Computed values

Crystal & Space group & Functional & Absorptive part of the interband relative permittivity at 3 eV & Absorptive part of the interband relative permittivity at 5 eV \\
\hline
tetragonal O$_{2}$Sc$_{4}$Si$_{3}$Y$_{2}$ & I4/mmm, tetragonal & DFT-r2SCAN & 9.8 & 7.1 \\